HSE06 predicts that half-Heusler RhSnTa (under biaxial strain of +1.5% in the (001) plane) has a calculated minimum vertical band gap of 1.894 eV.